At the r2SCAN+D4 level, the (100) surface plane of TbGeSe3 (P21/c) (remark: 4f levels left out) shows a surface ionization potential of 4.94 eV.
According to r2SCAN meta-GGA, the (010) surface plane of MgCd2STe2 (Cm) (film thickness 6.6 Å) has a surface ionization potential of 5.87 eV.
At the r2SCAN+U level, the (001) surface plane of SrFe3O(PO4)3 (P21/m) (terminated by O over O and P, from the bulk band edges) shows a surface ionization potential of 7.86 eV.
According to HSE06 hybrid DFT, the (20-1) surface plane of KNiGa2(PO4)3·2H2O (C2/c) (terminated by O over O, O and O, from the bulk band edges) has a surface ionization potential of 8.69 eV.
According to DFT (PBEsol), the (110) surface plane of K2MnH6 (Fm-3m) (film thickness 8.6 Å) has a surface ionization potential of 5.24 eV.
According to r2SCAN meta-GGA, the (210) surface plane of LiCaSb (Pnma) (terminated by Sb over Ca, from the bulk band edges) has a surface ionization potential of 4.01 eV.
According to r2SCAN meta-GGA, the (0001) surface plane of Cs3Nd(PO4)2 (P-3m1) (remark: 4f levels left out) has a surface ionization potential of 4.79 eV.
At the r2SCAN meta-GGA level, the (103) surface plane of Sr2Cu2ZnO2S2 (I4/mmm) (terminated by ZnO over Sr, from the bulk band edges) shows a surface ionization potential of 3.66 eV.
At the HSE06 hybrid DFT level, the (100) surface plane of LiBeP (P4/nmm) (terminated by LiBeP over LiBeP, from the bulk band edges) shows a surface ionization potential of 4.83 eV.
According to HSE06 hybrid DFT, the (201) surface of Na2Ba2B10O17(OH)2 (C2) (ending in half a plane of Na2O2 over B, from the bulk band edges) has a surface ionization potential of 7.16 eV.
At the r2SCAN meta-GGA level, the (100) surface plane of Cr2P5O16 (P2/c) (terminated by a half-occupied layer of O over a half-occupied layer of O and O, from the bulk band edges) shows a surface ionization potential of 8.06 eV.
At the r2SCAN meta-GGA level, the (001) surface plane of SrLuCuSe3 (Cmcm) (terminated by a half-occupied layer of SrCuSe over Se, from the bulk band edges) shows a surface ionization potential of 4.76 eV.